Computed values

When Ca₂Ga₃Si₃O₁₂F (P2₁/m) is calculated with r2SCAN, averaged at 300 K, over all directions, the average hole effective mass is 5.60 m_e.

We ran r2SCAN, averaged at 300 K, over all directions on CsPrS2 (R-3m) and found that its average hole effective mass is 1.11 m_e.

When K2SnSi3O9·H2O (P212121) is calculated with r2SCAN, averaged at 300 K, over all directions, the average hole effective mass is 9.82 m_e.